DFT results

tetragonal Fe3 Hf4 Mn1 (110) (P4/mmm, no. 123), t_film = 11.0 Å | DFT-LDA | work function: 4.1 eV
tetragonal Ge1 Mn2 Si1 Y1 (100) (I4mm, no. 107), t_film = 5.8 Å | HSE06 hybrid DFT (remark: doubtful) | work function: 4.1 eV